Computed values

crystal & space group & theory & result \\
\hline
tetragonal CrNi$_4$ & I4/m & hybrid DFT (HSE06) & unit cell volume 104.3 Å³; number of formula units Z 2 \\
orthorhombic CsAuTe & Pmma & DFT (PBEsol) & unit cell volume (Z = 2) 231.3 Å³ \\
cubic MgAgZnGe & F$\bar{4}$3m & DFT (PBEsol) & volume of the unit cell (16 atoms) 277.1 Å³ \\
tetragonal Pb$_3$Si & P$\bar{4}$m2 & DFT (LDA) & unit cell volume 138.7 Å³; number of atoms in the cell 4; volume per atom 34.69 Å³ \\
tetragonal CaLa$_2$Pd$_4$Al$_3$ & P$\bar{4}$m2 & DFT (r2SCAN) & conventional cell volume 212.8 Å³; number of atoms in the cell 10 \\
cubic TaO$_2$ & Pa$\bar{3}$ & rVV10 & volume of the unit cell (Z = 4) 134.0 Å³; volume per atom 11.16 Å³ \\
tetragonal YLuCu$_4$O$_8$ & I$\bar{4}$ & MACE-MPA-0 (machine-learned potential) & conventional cell volume 307.1 Å³; number of formula units Z 2 \\
tetragonal Pt$_3$AgIn$_2$ & P4/mmm & DFT (PBEsol) & conventional cell volume 100.5 Å³; number of formula units Z 1; volume per atom 16.75 Å³ \\
orthorhombic GeSe$_2$ & Fdd2 & PET-OMat-S+D3(BJ) (machine-learned potential) & cell volume V 2086 Å³; number of atoms in the cell 72 \\
orthorhombic HfO$_2$ & Pbcn & MACE-MPA-0 (machine-learned potential) & cell volume V (12 atoms) 149.2 Å³; volume per atom 12.44 Å³ \\
In2PAs & P-4m2 & GFN1-xTB (tight binding) & unit cell volume (4 atoms) 109.0 Å³ \\
tetragonal Bi$_5$F & I$\bar{4}$m2 & r2SCAN+rVV10 & unit cell volume (Z = 2) 352.1 Å³ \\
cubic IrSn$_2$ & Fm$\bar{3}$m & DFT (PBEsol) & unit cell volume (12 atoms) 255.7 Å³ \\
tetragonal MgW$_2$O$_6$ & P4$_2$/mnm & DFT (r2SCAN) & cell volume 195.7 Å³; number of atoms in the cell 18 \\
orthorhombic Mg$_2$PdPt$_4$Zn$_3$ & Pmmm & DFT (r2SCAN) & unit cell volume 146.0 Å³; number of formula units Z 1 \\
tetragonal Fe$_4$NiRh & P4/mmm & DFT (r2SCAN) & cell volume V 73.32 Å³; number of atoms in the cell 6 \\
GdNaInHg & P4/nmm & PET-OMat-S (machine-learned potential) & cell volume 210.1 Å³; number of atoms in the cell 8 \\
chalcopyrite ZnSnAs2 & I-42d & OFR2 & cell volume 396.6 Å³; number of atoms in the cell 16; volume per atom 24.79 Å³ \\
rhombohedral KLuMg$_4$S$_6$ & R$\bar{3}$m & hybrid DFT (HSE06) & volume of the unit cell (hexagonal axes, Z = 3) 850.0 Å³ \\
monoclinic Rb$_2$AlNp$_3$O$_{12}$ & C2/m & r2SCAN+U & conventional cell volume (Z = 2) 597.6 Å³; volume per atom 16.60 Å³ \\
trigonal Cs$_2$CuScCl$_6$ & P$\bar{3}$m1 & PET-OMAD-S (machine-learned potential) & volume of the conventional unit cell (Z = 1) 268.7 Å³ \\
orthorhombic K$_2$AgAu & Pmma & r2SCAN+rVV10 & unit cell volume (Z = 2) 260.6 Å³; volume per atom 32.58 Å³ \\
tetragonal Fe$_5$GeB$_2$ & I4/mcm & DFT (r2SCAN) & cell volume (Z = 4) 328.3 Å³; volume per atom 10.26 Å³ \\
tetragonal MgAg$_2$Cu & I4/mmm & DFT (PBEsol) & volume of the unit cell 125.0 Å³; number of atoms in the cell 8 \\